Computed values

| formula | space group | system | theory | remark | result |
|---|---|---|---|---|---|
| MnCu₂SbS₄ | #42 | parallel magnetic moments | DFT-r2SCAN | - | magnetic moment 0.51 Bohr magnetons per atom |
| glassy Al₀.₅₂Ta₀.₃₅Si₀.₀₈Ti₀.₀₅O₁.₉₁₅ | - | - | DFT-r2SCAN | a learned potential made the glass | calculated band gap including tail states 3.501 eV |
| WTi₅ | #189 | - | DFT-r2SCAN | - | Drude plasma energy ħΩ_p 3.20 eV; RMS Fermi velocity 2.20 ×10⁵ m/s; electrical resistivity times electron MFP 11.3 ×10⁻¹⁶ Ω m²; lowest plasma frequency ωp 3.01 eV; highest plasma frequency ωp in any direction 3.54 eV; resistivity–mean free path product along the best axis 8.90 ×10⁻¹⁶ Ω m² |
| tetragonal Hf₅Te₄(100) on top of orthorhombic Ta₃N₅(001) | - | - | r2SCAN+rVV10 | - | minimum interfacial distance 2.10 angstrom; interface dipole -0.11 eV |
| tetragonal GeO₂(101) with an orthorhombic OsAs₂(010) overlayer | - | - | r2SCAN+rVV10 with HSE06 band edges | - | valence band lineup (OsAs₂ measured from GeO₂) 2.13 eV; conduction band lineup (OsAs₂ measured from GeO₂) -0.36 eV |
| cubic AlAs(110) on top of tetragonal AgInS₂(110), fit 2 | - | - | r2SCAN+rVV10 | - | reversible work per unit area to separate the interface into two free surfaces 0.79 J m-2; minimum distance across the interface 2.22 angstrom; interface dipole -0.24 eV |
| ZnCuAg3 | Cm | - | DFT-r2SCAN | - | density 9.714 g/cm^3; average nearest-neighbor distance ⟨dNN⟩ 2.697 angstrom; lattice constant a 8.643 angstrom; lattice constant b 12.02 angstrom; unit-cell edge length c 6.042 angstrom; lattice angle β of the conventional cell 132.3 ° |
| PdMg₅ | #189 | - | DFT-r2SCAN | - | number of interstitial electrons per formula unit 2.12 |
| Ga₆ScLa | #123 | neutral scandium vacancy (V_{Sc}), 32-atom host supercell | SOGGA | - | electronic DOS in a window of about ±0.4 eV centered on the Fermi energy 0.476 states/eV per atom |
| VFeCsSe₃ | #11 | - | DFT-r2SCAN | - | enthalpy of formation -0.96 eV per atom |
| InMo₄C₂As | #187 | - | r2SCAN+D3(BJ)-ATM | - | electronic DOS in a window of about ±0.2 eV centered on the Fermi energy 0.567 states/eV per atom |
| ZrRu2Si | Fm-3m | at 1.5 GPa | DFT-PBEsol | - | calculated lowest direct bandgap 0.357 eV |